DFT results

Calculations on hexagonal YAg<sub>2</sub>Al<sub>3</sub> [P6/mmm] with MACE-MPA-0 (machine-learned potential) yield a minimum optical phonon frequency ω<sub>min</sub> at the Γ point (imaginary modes negative) of 80.76 1/cm.